{"formula": "Pb2Sn3SeTe4", "sg": "C2/m", "xc": "r2SCAN", "remark": "doubtful", "CBM effective mass [m0]": 0.15}
{"formula": "ZrInBa2Se5", "sg": "Cmc2_1", "xc": "r²SCAN+rVV10", "⟨q_Bader⟩(Ba) [e]": 1.44, "⟨q_Bader⟩(In) [e]": 1.07, "⟨q_Bader⟩(Zr) [e]": 1.81, "⟨q_Bader⟩(Se) [e]": -1.15}
{"formula": "Sn2Cs2O3", "sg": "Pnma", "xc": "r²SCAN+rVV10", "square root of the per-axis mean-square displacement (MSD) of Cs at 298 K [angstrom]": 0.152, "square root of the per-axis mean-square displacement (MSD) of Sn at 298 K [angstrom]": 0.122, "square root of the per-axis mean-square displacement (MSD) of O at 298 K [angstrom]": 0.144}
{"formula": "HfY3Tl3S8", "sg": "R-3m", "xc": "r²SCAN+rVV10", "size of the Hf NMR quadrupolar coupling C_Q [MHz]": 66.1, "highest Hf NQR frequency [MHz]": 14.2}
{"formula": "2H-gold", "xc": "r2SCAN", "CIELAB lightness": 79, "CIELAB a*": 12, "color parameter b*": 5, "C*": 13}
{"formula": "TiSi2/4H-SiC(000-1) Schottky contact", "xc": "r²SCAN with HSE06 band edges", "remark": "this method failed its lab check", "Φ_Bn [eV]": 1.65, "Φ_Bp [eV]": 1.48}
{"formula": "AcH2 (actinium dihydride)", "sg": "Fm-3m", "experiment": "density = 8.35 g/cm³ (CaF2 type, hydrogen content uncertain, AcH2+x, X-ray diffraction)", "xc": "r2SCAN", "shear elastic modulus [GPa]": 32.9, "elastic modulus (E) [GPa]": 82.7, "Poisson's ratio (μ)": 0.26, "crystal density [g/cc]": 7.34, "bulk modulus (K) [GPa]": 56.5, "Ranganathan–Ostoja-Starzewski anisotropy index": 1.1}
{"formula": "anatase HfO2", "sg": "I41/amd", "xc": "MACE-MPA-0 (machine-learned potential)", "relative energy (fluorite-type polymorph taken as zero) [meV/atom]": -68.21}
{"formula": "AuAgSrBa", "sg": "Amm2", "xc": "r2SCAN", "⟨q_Bader⟩(Ba) [e]": 1.15, "⟨q_Bader⟩(Sr) [e]": 1.32, "⟨q_Bader⟩(Ag) [e]": -1.04, "⟨q_Bader⟩(Au) [e]": -1.43}
{"formula": "Sn2RhNiCa2", "sg": "Pmc2_1", "xc": "r2SCAN", "calculated band gap [eV]": 0.00}
{"formula": "Pt8MgY3", "sg": "R3m", "xc": "r2SCAN", "mean Bader basin volume V_Bader of Y [Å³]": 14.6, "mean Bader basin volume V_Bader of Mg [Å³]": 6.9, "mean Bader basin volume V_Bader of Pt [Å³]": 21.1}
{"formula": "Cs2YbBrCl3", "sg": "Cmcm", "xc": "HSE06", "total-energy difference E − E(ordered Immm) [meV/atom]": -30.18}